DFT results

Compound	Symmetry	Functional	Remark	Result
tetragonal Cd2 O1 Se1	I-42d, #122	r²SCAN with spin–orbit coupling	The undoped crystal's own electrons and holes change the coefficient by 10 μV/K or more up to 10¹⁸ per cm³ at 300 K, up to 10¹⁹ at 600 K and up to 10²⁰ at 900 K, and the second set's often at heavier doping and lower temperature too. Those values, of which some even have their sign reversed, hang on the gap, and on giving electrons and holes the same relaxation time. r2SCAN usually makes a gap too narrow. HSE06 gives these bands a gap of 0.81 eV	undoped conductivity σ along lattice vector a divided by scattering time τ at 300 K 0.0082 ×10¹⁸ per Ω m s; undoped conductivity σ along lattice vector a divided by scattering time τ at 600 K 0.33 ×10¹⁸ per Ω m s; undoped conductivity σ along lattice vector a divided by scattering time τ at 900 K 1.3 ×10¹⁸ per Ω m s; undoped conductivity σ along lattice vector c divided by scattering time τ at 300 K 0.014 ×10¹⁸ per Ω m s; undoped conductivity σ along lattice vector c divided by scattering time τ at 600 K 0.48 ×10¹⁸ per Ω m s; undoped conductivity σ along lattice vector c divided by scattering time τ at 900 K 1.8 ×10¹⁸ per Ω m s
SrZnSn	P63/mmc	HSE06 with spin–orbit coupling	-	intrinsic electrical conductivity divided by the relaxation time at 300 K 16 ×10¹⁸ per Ω m s; intrinsic electrical conductivity divided by the relaxation time at 600 K 21 ×10¹⁸ per Ω m s; intrinsic electrical conductivity divided by the relaxation time at 900 K 27 ×10¹⁸ per Ω m s